crystal	space group	system	theory	calculated band gap [eV]	expt.
Pt$_2$La$_3$Si$_2$N$_3$	I4/mmm, #139	-	r2SCAN meta-GGA	0.00	-
YAgGe (yttrium silver germanide)	P6$_3$/mmc, #194	-	HISS	0.00	-
intermetallic La$_2$ZrPd$_9$	P4/mmm, #123	-	r2SCAN meta-GGA	0.00	-
intermetallic NiIr	Pnma, #62	-	r2SCAN meta-GGA	0.00	-
SnCu$_2$GeO$_6$	Pmm2, #25	under biaxial strain of -1.5% in the (001) plane	OFR2	0.00	-
Ti3Ni3Si2Ge	P-6	-	MGGAC	0.00	-
TiO$_2$ (titanium oxide)	P3$_2$21, #154	-	evGW0@PBEsol	6.49	TiO2 (anatase, I41/amd): band gap 3.2 eV (bulk value)
SnGaAlMgAs$_4$	I-4, #82	at p = 1 GPa	HSE06 hybrid DFT	1.60	-
LaPd5As	P4/mmm	-	r2SCAN meta-GGA	0.00	-
Ag$_2$ScAlO$_4$ (silver scandium aluminum oxide)	P-6m2, #187	m/n superlattice, m = 2, n = 2	HSE06 hybrid DFT	2.96	-
intermetallic Ti$_6$RhCu	I4/mmm, #139	(100) facet, thickness t = 6.4 Å	HSE06 hybrid DFT	0.00	-
FrCs3I4	Cmmm	-	HSE06 hybrid DFT	4.75	-